formula & symmetry & functional & result \\
\hline
CuSi2P3 & #36 & r²SCAN & unit cell volume 427.9 Å³; number of formula units Z 4; volume per atom 17.83 Å³ \\
LaZn2 & Imma & PBE & unit cell volume 271.3 Å³; number of atoms in the cell 12 \\
L21 GdCu2In & - & PET-OMat-S (machine-learned potential) & unit cell volume 296.6 Å³; number of atoms in the cell 16 \\
Nb4ZnGaC2 & #187 & r²SCAN & unit cell volume 116.2 Å³; number of atoms in the cell 8; volume per atom 14.52 Å³ \\
tetragonal TmAgTe2 & - & r2SCAN0 & unit cell volume (Z = 2) 231.2 Å³; volume per atom 28.90 Å³ \\
HfZr2NbN4 & I-4m2 & PBEsol & unit cell volume 181.8 Å³; number of atoms in the cell 16 \\
LiTiAg2 & #225 & PBEsol & unit cell volume 253.2 Å³; number of formula units Z 4 \\
KInSi & #187 & r²SCAN & unit cell volume 94.56 Å³; number of atoms in the cell 3 \\
K2BiRuO6 & #225 & r2SCAN-L & unit cell volume 591.8 Å³; number of formula units Z 4 \\
BiFeO3 & #160 & PBEsol & unit cell volume (hexagonal axes) 185.4 Å³; number of formula units Z 3; volume per atom 12.36 Å³ \\
PbSnTe2 & P4/mmm & LDA & unit cell volume 125.3 Å³; number of formula units Z 1 \\
BiGa3N4 & #25 & PBEsol+D3(BJ) & unit cell volume (8 atoms) 106.9 Å³ \\
CaGaSn & P3m1 & r2SCAN+rVV10 & unit cell volume 76.95 Å³; number of atoms in the cell 3; volume per atom 25.65 Å³ \\
Ta2MoFe & #123 & r²SCAN & unit cell volume 62.48 Å³; number of formula units Z 1 \\
ZrPt7Ge2 & #139 & PBEsol & unit cell volume (Z = 2) 324.2 Å³; volume per atom 16.21 Å³ \\
NdTiTe3 & Pnma & r2SCAN+rVV10 & unit cell volume (Z = 4) 550.6 Å³; volume per atom 27.53 Å³ \\
RuRh4Si5 & #65 & PBEsol & unit cell volume 253.8 Å³; number of atoms in the cell 20; volume per atom 12.69 Å³ \\
ScCuS2O8 & #12 & r²SCAN & unit cell volume 338.6 Å³; number of atoms in the cell 24; volume per atom 14.11 Å³ \\
Bi2In2Co2O9 & Pbam & PBE+U & unit cell volume (30 atoms) 422.4 Å³; volume per atom 14.08 Å³ \\
Zr2TiS3Se3 & #8 & HSE06+D3 & unit cell volume 422.3 Å³; number of formula units Z 2; volume per atom 23.46 Å³ \\
Ge3STe2 & #8 & PBEsol & unit cell volume (12 atoms) 287.0 Å³ \\
PdCu2Sn4 & #166 & r²SCAN & unit cell volume (hexagonal axes) 428.4 Å³; number of formula units Z 3; volume per atom 20.40 Å³ \\
Ga2I3 & #14 & MACE-MPA-0 (machine-learned potential) & unit cell volume 841.5 Å³; number of atoms in the cell 20 \\
Zn2PdPt2O8 & #12 & r²SCAN & unit cell volume 298.0 Å³; number of formula units Z 2 \\
NaHF2 & #166 & PBEsol & unit cell volume (hexagonal axes, 12 atoms) 143.0 Å³; volume per atom 11.92 Å³ \\
UCo5 & #166 & r²SCAN & unit cell volume (hexagonal axes, 54 atoms) 709.0 Å³; volume per atom 13.13 Å³ \\
SrCa3Se4 & #74 & HSE06 & unit cell volume (32 atoms) 878.9 Å³; volume per atom 27.47 Å³ \\
beta′-AgZn & Pm-3m & r²SCAN & unit cell volume 30.98 Å³; number of formula units Z 1 \\
A15 Mo3Ga & #223 & TM & unit cell volume (8 atoms) 120.2 Å³ \\
CaF2 & Pnma & SevenNet-l3i5 (machine-learned potential) & unit cell volume 154.9 Å³; number of atoms in the cell 12 \\
LuAlBr4Cl2 & C2 & HSE06+D3 & unit cell volume (Z = 2) 476.6 Å³; volume per atom 29.78 Å³ \\
RhAg3Cu4 & I4/mmm & MACE-MPA-0 (machine-learned potential) & unit cell volume 233.4 Å³; number of atoms in the cell 16; volume per atom 14.59 Å³ \\